Simulation summary

## Mo1 O6 W1 (Amm2), O_{i}, at the chemical potential limit most favorable to the defect
r2SCAN with HSE06 band edges results
ΔEf(q = +4) with the Fermi energy at the VBM: -1.64 eV
ΔEf(q = +3) with the Fermi energy at the VBM: -1.37 eV
ΔEf(q = +1) with the Fermi energy at the VBM: 1.25 eV
ΔEf(q = 0) with the Fermi energy at the VBM: 2.57 eV
ΔEf(q = -2) with the Fermi energy at the VBM: 6.59 eV

## Ag1 Pt2 Zn2 (P4/mbm)
r2SCAN results
optical dielectric constant (real part, 633 nm): -10
absorptive part ε2 of the complex permittivity for 633 nm light: 13

## La2TiO5 (001) (Pnma) on Gd3NbO7 (100) (Cmcm)
r2SCAN+rVV10 results
work per unit area to separate the interface into two free surfaces: 2.09 J/m^2
shortest interatomic distance across the interface: 2.21 angstrom
interfacial dipole: 0.219 eV

## ZrRh4Zn2Ga (P4/mmm), (001) surface, ending in 2 Rh over ZrZn
r2SCAN results
workfunction: 4.31 eV

## Ga4 Pd3 Si1 Sr2 (P-4m2)
r2SCAN results
imaginary part of the interband dielectric function at 3 eV: 6.1
imaginary part of the interband dielectric function at 5 eV: 5.1

## Ba2 Bi3 (Immm), (001)-plane biaxial strain: +2%, cell clamped out of plane
r2SCAN results
lowest zone-center optical phonon frequency (negative if imaginary): 42.64 cm^-1

## KAgCl2 (P-4m2)
PET-MAD-S 1.6 (machine-learned potential) results
remark: doubtful
lowest zone-center optical phonon frequency (negative if imaginary): 27.98 cm^-1

## Cu2 S3 Se1 Sn1 Zn1(11-1) slab (P1), terminated by S over CuZn
r2SCAN results
workfunction: 5.64 eV